Calculated properties

crystal  symmetry  case  method  remark  result
BaTeO3  P21/m  La on Ba's site, in the growth that favours it most  r2SCAN with HSE06 band edges  -  defect formation energy of the +2 charge state for EF at the valence band edge -1.51 eV; defect formation energy of the +1 charge state for EF at the valence band edge -1.92 eV; defect formation energy of the -1 charge state for EF at the valence band edge 4.71 eV
orthorhombic TaNi2Pt  Cmcm, No. 63  -  r2SCAN  -  ε2 at 3 eV excluding the intraband (Drude) term 26; ε2 at 5 eV excluding the intraband (Drude) term 8.8
tetragonal YScFe4B4  P4/mmm, No. 123  -  r2SCAN + SOC  -  magneto-crystalline anisotropy energy density K_MCA 1.57 MJ/m³; magneto-crystalline anisotropy energy E_MCA 0.27 meV per magnetic atom
orthorhombic Y2Pd3  Immm, No. 71  -  r2SCAN  -  Pd–Pd nearest-neighbor distance 2.69 angstrom; NN Y–Pd separation 2.89 angstrom
tetragonal CaIr2Ga2  P4/nmm, No. 129  -  r2SCAN  -  average Ca Bader charge 1.46 e; average Ir Bader charge -1.23 e; average Ga Bader charge 0.50 e
orthorhombic WCoB  Pnma, No. 62  -  HSE06 + SOC  -  σa/τ (undoped, 300 K) 78 ×10¹⁸ per Ω m s; σa/τ (undoped, 600 K) 82 ×10¹⁸ per Ω m s; σa/τ (undoped, 900 K) 89 ×10¹⁸ per Ω m s; conductivity-to-relaxation-time ratio (undoped, b direction, 300 K) 130 ×10¹⁸ per Ω m s; conductivity-to-relaxation-time ratio (undoped, b direction, 600 K) 130 ×10¹⁸ per Ω m s; conductivity-to-relaxation-time ratio (undoped, b direction, 900 K) 140 ×10¹⁸ per Ω m s
(10-11)-oriented rhombohedral HfZrCN surface  R3m, No. 160  terminated by half a layer of N, with Hf beneath and, on the other side, terminated by half a layer of N, with Zr beneath  r2SCAN  -  averaged surface energy E_surf 2.62 J/m²; average of the principal surface stresses (mean of both faces, tension positive) -0.2 N/m
orthorhombic ZrWB2  Amm2, No. 38  -  r2SCAN  -  DOS at the Fermi level (SOC included) 0.17 per eV per atom; E_coh (SOC) 7.03 eV atom⁻¹
orthorhombic WFe3  Immm, No. 71  -  r2SCAN  -  ωp 4.61 eV; RMS Fermi velocity 4.56 ×10⁵ m/s; figure of merit ρ0λ 11.3 ×10⁻¹⁶ Ω m²; minimum plasma frequency 4.26 eV; highest plasma frequency ωp in any direction 4.85 eV; resistivity × MFP along the best axis 10.2 ×10⁻¹⁶ Ω m²
cubic ScHfCo2  Fm-3m, No. 225  -  r2SCAN  -  scandium 3d density of states at the Fermi energy per eV per scandium atom 0.24; hafnium 5d density of states at the Fermi energy per eV per hafnium atom 0.45; cobalt 3d density of states at the Fermi energy per eV per cobalt atom 0.16
tetragonal Mg2PbSiSb4  I-4, No. 82  -  PET-MAD-S 1.6+D3(BJ) (machine-learned potential)  -  lowest optical phonon frequency at Γ (imaginary shown as negative) 41.58 1/cm
Si2(CN2)N2  Aea2  P on N's site, site 8b at 0.03 0.09 0.06  r2SCAN with HSE06 band edges  further charges may be stable  no. of unpaired electrons for defect charge +2 0.00; no. of unpaired electrons for defect charge +1 1; no. of unpaired electrons for defect charge 0 0.00
non-crystalline Ge33Te47Se20 (at.%)  -  -  r2SCAN+rVV10  a learned potential made the glass  ρ 5.05 g/cm^3
(110)-oriented orthorhombic Y4CN surface  Imma, No. 74  t_film = 10.0 Å  LDA  -  near-Fermi-level density of states (DOS, window half-width ≈ 0.2 eV) 0.921 states/eV per atom
rhombohedral Mg3TeO6  R-3, No. 148  -  r2SCAN  -  NN Te–O separation 1.92 angstrom; NN Mg–O separation 2.02 angstrom
monoclinic PtTh4Te4  C2/m, No. 12  -  HSE06  -  theoretical electronic band gap 0.00 eV